First-principles data

AuGa2InLa (space group No. 44) by DFT (r2SCAN) => product of resistivity and electron mean free path along the least favourable axis 29.1 ×10⁻¹⁶ Ω m²